DFT results

We ran r²SCAN on Zn2SnSeTe2 (space group P-3m1, no. 164) and found that its unit-cell volume is 146.5 Å³ and its number of formula units Z is 1.
When Ta2In3O6 (space group P63/mcm, no. 193) is calculated with r2SCAN+rVV10, the cell volume is 351.6 Å³ and the number of formula units Z is 2.
When In3Zr (space group I4/mmm, no. 139) is calculated with r²SCAN, the conventional cell volume (8 atoms) is 179.0 Å³.
When InAlN2 (space group R-3m, no. 166) is calculated with MACE-MPA-0 (machine-learned potential), the volume of the conventional unit cell (hexagonal axes) is 128.7 Å³ and the number of formula units Z is 3.
When TlAu3Cs2As2 (space group R-3m, no. 166) is calculated with r2SCAN+rVV10, the volume of the unit cell (hexagonal axes) is 740.4 Å³, the number of atoms in the cell is 24 and the volume per atom is 30.85 Å³.
We ran r²SCAN on W2HfO6 (space group Pnnm, no. 58) and found that its conventional cell volume (Z = 6) is 611.3 Å³.
When KGaSe2 (space group C2/c) is calculated with HSE06, the unit cell volume is 497.7 Å³ and the number of atoms in the cell is 16.
We ran r²SCAN on Rh2NiYSi2 (space group Imma, no. 74) and found that its volume of the unit cell is 359.5 Å³, its number of atoms in the cell is 24 and its volume per atom is 14.98 Å³.
When Al4Ti2Y (space group I4/mmm, no. 139) is calculated with r²SCAN, the unit cell volume is 256.3 Å³ and the number of formula units Z is 2.
When B2 CoHf is calculated with PBE (remark: not the ground state), the cell volume (Z = 1) is 31.71 Å³ and the volume per atom is 15.86 Å³.
We ran r²SCAN on PrTlTe2 (space group R-3m, no. 166) and found that its cell volume V (hexagonal axes, 12 atoms) is 448.0 Å³.
We ran MS-B86bl on SnAuSb (space group F-43m, no. 216) and found that its volume of the unit cell is 306.7 Å³ and its number of atoms in the cell is 12.
We ran MACE-MPA-0 (machine-learned potential) on ZnHgPb2S4 (space group Cm, no. 8) and found that its unit-cell volume (32 atoms) is 866.6 Å³ and its volume per atom is 27.08 Å³.
When Ni2Cl5F3 (space group Cm, no. 8) is calculated with r²SCAN (remark: not the ground state; doubtful), the volume of the unit cell (20 atoms) is 449.4 Å³.
We ran PET-MAD-S 1.6 (machine-learned potential) on Zr2Ge (space group I4/mcm, no. 140) and found that its unit cell volume (12 atoms) is 242.2 Å³.
We ran r²SCAN on BiAg4Mg5 (space group P4/mmm, no. 123) and found that its unit cell volume (Z = 1) is 197.8 Å³.
When TiB (space group Cmcm) is calculated with PBEsol, the unit cell volume is 83.10 Å³ and the number of formula units Z is 4.
When NiCo3GeSi3 (space group Pm, no. 6) is calculated with PBEsol, the conventional cell volume (8 atoms) is 94.57 Å³.
We ran PET-OMAD-S (machine-learned potential) on Sn2PbTe3 (space group P-3m1, no. 164) and found that its volume of the conventional unit cell is 190.6 Å³ and its number of formula units Z is 1.
We ran r²SCAN on ordered Zr0.5Ti0.5O2 (space group Pc, no. 7) and found that its cell volume is 387.0 Å³ and its number of atoms in the cell is 36.
We ran WC on Bi2Na (space group Fd-3m, no. 227) and found that its cell volume (24 atoms) is 807.9 Å³.
We ran PET-MAD-S 1.6 (machine-learned potential) on Au2TiHf (space group P4mm, no. 99) and found that its unit cell volume is 72.53 Å³ and its number of formula units Z is 1.
We ran r²SCAN on CdKP (space group P-6m2, no. 187) and found that its volume of the unit cell is 84.60 Å³, its number of formula units Z is 1 and its volume per atom is 28.20 Å³.
We ran r2SCAN+rVV10 on CaGeO4H2 (space group Cc, no. 9) and found that its unit cell volume is 329.6 Å³ and its number of atoms in the cell is 32.